| crystal | space group | theory | result |
|---|---|---|---|
| BiNi2FeO6 | R3 | r2SCAN+U | cell volume V (hexagonal axes, 30 atoms) 329.4 Å³; volume per atom 10.98 Å³ |
| YRhAu2 | I4/mmm | HSE | cell volume V (8 atoms) 144.8 Å³ |
| awaruite (FeNi3) | - | MACE-MPA-0 (machine-learned potential) | cell volume V (4 atoms) 44.64 Å³ |
| Na2Li3NiF8 | C2/m | PBE+U | cell volume V 341.3 Å³; number of formula units Z 2; volume per atom 12.19 Å³ |